Simulation summary

Bi₂La₅O₁₂ (space group #12) / r2SCAN / ρλ figure of merit along the worst transport axis: 737 ×10⁻¹⁶ Ω m²
SnCaN₂ (space group #122) / r2SCAN / energy above the convex hull: 48 meV/atom / E_coh per atom: 4.29 eV atom⁻¹ / theoretical density: 4.91 g/cm³ / DFT+SOC formation energy: -0.553 eV atom⁻¹
C30H18F4 (space group P-1) / r2SCAN+rVV10 / computed electronic band gap: 1.55 eV
PdCs₂H₄ (space group #136) / r2SCAN+rVV10 / Cs RMS displacement per axis at 298 K: 0.185 Å / Pd RMS displacement per axis at 298 K: 0.163 Å / H RMS displacement per axis at 298 K: 0.229 Å
Ga₅Co₂Ba (space group #71) / r2SCAN / d ln μ/d ln V of the magnetic moment μ: 10.1 / modulus of hydrostatic compression: 56.8 GPa
tetragonal zirconia-type ZrO₂(001) with an Au(111) overlayer / r2SCAN+rVV10 with HSE06 band edges / electron barrier height: 1.47 eV; vs expt.: Au on ZrO2: Schottky barrier for electrons 3.5 eV (ALD film on (100) Si, internal photoemission)
Al₂Ti₅C₂N (space group #166) / r2SCAN / ρλ figure of merit along the worst transport axis: 46.0 ×10⁻¹⁶ Ω m²
V₃B₄(001) (Immm) deposited on FeSe₂(101) (Pnnm) / r2SCAN+rVV10 (remark: this method failed a lab check: work of separation) / work of interfacial separation: 2.66 J/m^2
WAgO₃ (space group #221) / r2SCAN / E_f: -1.61 eV atom⁻¹
ErBa₂Cl₇ (space group #14) / r2SCAN+rVV10 and r2SCAN / frequency ω of the strongest infrared-active mode: 143 cm-1 / maximum IR mode intensity: 215 km/mol / total infrared intensity: 1586 km/mol / frequency of the highest polar LO mode: 266 cm-1
Zr₂P (space group #189) / r2SCAN / volume per atom: 18.6 A^3/atom
Tl₃K₂Cl₅ (space group #12) / r2SCAN+rVV10 / energy above the convex hull: 67 meV/atom / E_coh per atom: 3.12 eV atom⁻¹ / theoretical density: 4.66 g/cm³ / DFT+SOC formation energy: -1.526 eV atom⁻¹
GaLiS₂ (space group #31) / PBE0 (remark: doubtful: it includes the strain energy of another functional's geometry) / energy relative to the I-42d ordering: 102.7 meV/atom
CaAu2O4 (space group I41/a), interstitial H / r2SCAN with HSE06 band edges / number of unpaired electrons per defect of charge +1: 0.00 / number of unpaired electrons per defect of charge 0: 1
ZnCuTi₆ (space group #123) / r2SCAN / average partial charge on titanium by Bader partitioning: 0.58 e / average partial charge on copper by Bader partitioning: -1.82 e / average partial charge on zinc by Bader partitioning: -1.63 e
CaWON2 (space group P1) / r2SCAN / density of states effective mass for electrons: 4.1 m₀ / effective conduction band density of states (300 K): 2.1e+20 per cm³ / energy separation between the two lowest conduction bands: 0.37 eV / effective mass of holes: 3.4 m₀ / hole DOS effective mass: 9.8 m₀ / effective density of states at the valence band edge at room temperature: 7.7e+20 per cm³